At the r²SCAN level, In₆AlAs₂Sb₅ (space group Cm) shows a conventional cell volume of 903.5 Å³ and a number of formula units Z of 2.
According to r2SCAN+D3(BJ), TiPtSe₃Te (space group Pm) has a unit cell volume (Z = 1) of 136.2 Å³.
At the r2SCAN0 level, RbSn₂Br₅ (space group I4/mcm) shows a cell volume (32 atoms) of 1079 Å³.
According to r²SCAN, Mg₄SiGeO₈ (space group P3m1) has a cell volume V of 149.1 Å³ and a number of atoms in the cell of 14.
According to GGA-PBEsol, Y₃GaAl₃P₇ (space group R3m) has a cell volume (hexagonal axes, 42 atoms) of 1014 Å³.
According to GGA-PBEsol, Ta₂VOs (space group Fm-3m) has a volume of the conventional unit cell (16 atoms) of 246.9 Å³.
At the r²SCAN level, Cu₂MoO₅ (space group C2/m) shows a cell volume V of 426.2 Å³ and a number of formula units Z of 4.
At the PET-MAD-S 1.6 (machine-learned potential) level, Li₂Au₂SeS (space group C2/m) shows a conventional cell volume (24 atoms) of 565.4 Å³.
According to PET-OMat-S (machine-learned potential), SnSi₃ (space group C2/m) has a conventional cell volume of 378.2 Å³ and a number of formula units Z of 4.
According to GGA-PBEsol, Sc₅SiS₅ (space group C2/m) has a unit cell volume of 417.8 Å³ and a number of atoms in the cell of 22.
At the PBE+D3(BJ) level, NaAgGa₂Br₈ (space group Amm2) (remark: doubtful) shows a unit cell volume of 799.4 Å³ and a number of formula units Z of 2.
At the GGA-PBEsol level, LT-HfMo₂O₈ shows a cell volume V (Z = 2) of 391.4 Å³.
According to r2SCAN+rVV10, Ca4Se3S (space group P2/c) has a volume of the conventional unit cell of 400.5 Å³, a number of formula units Z of 2 and a volume per atom of 25.03 Å³.
According to r²SCAN, Rb3PaU2O9 (space group P-3m1) has a volume of the conventional unit cell (15 atoms) of 246.6 Å³.
At the LDA level, Sn₄SeTe₇ (space group P3m1) shows a conventional cell volume of 356.6 Å³, a number of atoms in the cell of 12 and a volume per atom of 29.71 Å³.
At the r²SCAN level, CuAgZn₂ (space group I-4m2) shows a unit cell volume (8 atoms) of 112.4 Å³.